Compound; Symmetry; System; Method; Remark; Result
monoclinic Sn4O(PO4)2; P21/c; -; r²SCAN; -; "electrons per atom (filled shells, Sn 5s) 1.7; band centre from the valence band top (filled shells, Sn 5s) -3.78 eV; electrons per atom (filled shells, Sn 5p) 1.1; band centre from the valence band top (filled shells, Sn 5p) -3.46 eV; electrons per atom (filled shells, P 3p) 1.1; band centre from the valence band top (filled shells, P 3p) -6.30 eV"
Mg5MnO6; C2/m; -; r²SCAN+U; -; "mean Bader charge (Mg) 1.75 e; mean Bader charge (Mn) 1.46 e; mean Bader charge (O) -1.70 e"
tetragonal CsRbSrF4; I4mm; -; r²SCAN; -; "electrons per atom (filled shells, Cs 5p) 5.9; band centre from the valence band top (filled shells, Cs 5p) -5.14 eV; electrons per atom (filled shells, Rb 4p) 6.0; band centre from the valence band top (filled shells, Rb 4p) -7.76 eV; electrons per atom (filled shells, F 2p) 5.8; band centre from the valence band top (filled shells, F 2p) -0.73 eV"
triclinic C15H14Cl2CuN6O2; P-1; -; r²SCAN+rVV10; -; bulk modulus 15 GPa
CaPtPb; Pnma; -; r²SCAN; -; "states at the Fermi level per eV per atom of its element (Ca 3d) 0.31; states at the Fermi level per eV per atom of its element (Pt 5d) 0.26; states at the Fermi level per eV per atom of its element (Pb 6s) 0.048; states at the Fermi level per eV per atom of its element (Pb 6p) 0.66"
hexagonal Ti4AlSiC2; P-6m2; -; r²SCAN+SOC; -; density of states within about 0.2 eV of the Fermi level 0.372 states/eV per atom
C26H24Cd2N6O14; P-1; -; r²SCAN+rVV10; -; volume 10 Å³/atom
triclinic MgAuF5; P-1; -; r²SCAN; -; "nearest neighbours (Mg–F) 1.90 Å; nearest neighbours (Au–F) 1.93 Å"
orthorhombic Fe3Co2Pt4Ni(110) surface; Pmm2; 4.3 Å film; HSE; -; net magnetic moment 1.7 μB/atom
monoclinic ordered VW1.5Mo0.5; C2/m; -; r²SCAN; -; "reflectance (450 nm) 55 %; reflectance (550 nm) 56 %; reflectance (633 nm) 59 %; reflectance (650 nm) 59 %"
hexagonal Na2CO3; -; -0.5% biaxial strain in the (0001) plane; r²SCAN; -; "energy relative to the unstrained cell 0.265 meV/atom; mean in-plane stress, positive in tension -0.698 GPa"
GaRe on amorphous Al2O3; -; -; r²SCAN with HSE06 band edges; "a learned potential made the glass; doubtful"; hole barrier 4.30 eV
trigonal Zr2Sn3S4Se6; P3m1; -; SG4; doubtful: the gap is so narrow that the bands may be inverted; mean electron effective mass 0.48 m_e
tetragonal Sr2GaSbO6; I4/m; H at an interstitial site (H_i), in the growth that favours it most; r²SCAN with HSE06 band edges; -; "formation energy with Fermi level at valence band top (charge +1) -1.30 eV; formation energy with Fermi level at valence band top (charge 0) 1.92 eV"
tetradymite (Bi2Te2S); R-3m; S on the Te site (S_Te), in the growth that favours it most; r²SCAN+rVV10 with HSE06 band edges; -; formation energy with Fermi level at valence band top (charge 0) 0.18 eV
orthorhombic Lu2Sc4SiS5; Cmcm; -; r²SCAN, for the best-conducting or the mean polarisation; above a zero of ε1 at 1.83 eV that is too damped to count; energy of the lowest plasmon for the best-conducting or the mean polarisation 18.81 eV
monoclinic CuSO4; P21/m; freestanding sheet, 1 layer; rVV10; "not the ground state; doubtful"; mean electron effective mass 5.84 m_e
monoclinic MnHfO4; P2/c; -; r²SCAN+U; -; net magnetic moment 0.0 μB/atom
half-Heusler MgCuBi; -; holes in the valence band; r²SCAN+SOC; The undoped crystal's own electrons and holes change the coefficient by 10 μV/K or more up to 10²¹ per cm³ at 300 K, up to 10²¹ at 600 K and up to 10²¹ at 900 K, and the second set's often at heavier doping and lower temperature too. Those values, of which some even have their sign reversed, hang on the overlap, and on giving electrons and holes the same relaxation time. r2SCAN can close a real gap. HSE06 gives these bands no gap; "Seebeck coefficient at 300 K (doping 1e+18 per cm³) -3 μV/K; Seebeck coefficient at 300 K (doping 1e+19 per cm³) -3 μV/K; Seebeck coefficient at 300 K (doping 1e+20 per cm³) -3 μV/K; Seebeck coefficient at 300 K (doping 1e+21 per cm³) 0 μV/K"
orthorhombic YHfIr; Pnma; -; r²SCAN; -; "reflectance (450 nm) 41 %; reflectance (550 nm) 44 %; reflectance (633 nm) 47 %; reflectance (650 nm) 47 %"
Ca2Ir2Ga3; C2/m; -; r²SCAN; -; "wavelength (dip in reflectance) 420 nm; reflectance (dip in reflectance) 39 %"
trigonal CaIrSn; P31m; -; r²SCAN+D3(BJ)+SOC; -; density of states within about 0.4 eV of the Fermi level 0.483 states/eV per atom
hexagonal ordered Zr2Se0.5S0.5; P-6m2; -; r²SCAN; -; "Drude plasma energy (mean over directions) 2.273 eV; Drude plasma energy (in the basal plane) 2.307 eV; Drude plasma energy (along c) 2.205 eV; resistivity times mean free path, ρλ (mean over directions) 33.97 10⁻¹⁶ Ω m²; resistivity times mean free path, ρλ (in the basal plane) 31.80 10⁻¹⁶ Ω m²; resistivity times mean free path, ρλ (along c) 39.36 10⁻¹⁶ Ω m²"
orthorhombic La3Ga5; Cmcm; -; r²SCAN; -; "states at the Fermi level per eV per atom of its element (La 5d) 0.83; states at the Fermi level per eV per atom of its element (La 4f) 0.066; states at the Fermi level per eV per atom of its element (Ga 4s) 0.014; states at the Fermi level per eV per atom of its element (Ga 4p) 0.27"
rhombohedral Ag2Nb4O11; R3c; -; r²SCAN; -; "nearest neighbours (Nb–O) 1.87 Å; nearest neighbours (Ag–O) 2.49 Å"
monoclinic O; C2/m; -; HSE06+D3(BJ); -; computed smallest direct gap 2.693 eV
Cs2NaSbCl6 double perovskite; -; -; r²SCAN+rVV10; -; "field gradient Vzz (Cs) 0.00 ×10²¹ V/m²; field gradient Vzz (Na) 0.00 ×10²¹ V/m²; field gradient Vzz (Sb) 0.00 ×10²¹ V/m²; field gradient Vzz (Cl) 9.98 ×10²¹ V/m²; field gradient's asymmetry (Cl) 0.00; quadrupole coupling size (Cl) 19.7 MHz"
monoclinic Ca3Al2As4; C2/c; native As interstitial (As_i); HSE; -; "transition level above valence band (+1/0) 0.33 eV; transition level below conduction band (+1/0) 1.40 eV; transition level above valence band (0/-1) 0.43 eV; transition level below conduction band (0/-1) 1.30 eV"
film of rhombohedral RbNdS2 (0001) on rhombohedral Al2O3 (0001); -; -; r²SCAN+rVV10; -; "work of separation 0.48 J/m²; shortest distance across 2.48 Å; interface dipole -2.66 eV"
orthorhombic C2H5Li2NO6S; Pna21; -; r²SCAN+rVV10; -; "electrons per atom (filled shells, C 2p) 2.3; band centre from the valence band top (filled shells, C 2p) -4.98 eV; electrons per atom (filled shells, O 2p) 4.9; band centre from the valence band top (filled shells, O 2p) -2.66 eV; electrons per atom (filled shells, N 2p) 3.8; band centre from the valence band top (filled shells, N 2p) -6.96 eV"
monoclinic BaAu2Al2; C2/c; -; r²SCAN; -; "nearest neighbours (Au–Al) 2.50 Å; nearest neighbours (Ba–Au) 3.44 Å"
zircon (ZrSiO4); -; vacancy–P complex (V_Si–P_Si); PBE0; P_Si–v_Si can rearrange into a lower defect; transition level above valence band (0/-3) 2.99 eV